Calculated properties

When HfYAs in P4/nmm is calculated with GGA-PBEsol, the phonon-limited resistivity at 300 K is 35.5 μΩ cm.
We ran r²SCAN on ThCr2Si2-type Co$_2$SrSi$_2$ and found that its phonon-limited resistivity at 300 K is 15.4 μΩ cm.